Calculations on Li2MgSnSe2Te2 (space group C2) with LDA yield a unit cell volume (Z = 2) of 438.0 Å³.

With MACE-MPA-0+D3(BJ) (machine-learned potential), we obtain for TaNbO5 (space group Pmm2) a unit cell volume (Z = 2) of 199.5 Å³ and a volume per atom of 14.25 Å³.

Calculations on Rb2AuF5 (space group No. 123) with r²SCAN yield a cell volume of 164.0 Å³ and a number of formula units Z of 1.

Calculations on SrLiBi (space group No. 187) with AM05 yield a volume of the unit cell of 89.36 Å³ and a number of atoms in the cell of 3.

Calculations on CoNiCu (space group P3m1) with PET-OMat-S (machine-learned potential) yield a unit cell volume (3 atoms) of 33.39 Å³.

With r²SCAN, we obtain for FeCr3S6 (space group No. 2) a cell volume (Z = 2) of 362.0 Å³.

Calculations on Mo6AgNi (space group No. 200) with GGA-PBEsol yield a unit cell volume (8 atoms) of 118.5 Å³.

Calculations on Ag2Cu3In (space group No. 189) with PET-MAD-S 1.6 (machine-learned potential) yield a unit cell volume of 91.09 Å³ and a number of atoms in the cell of 6.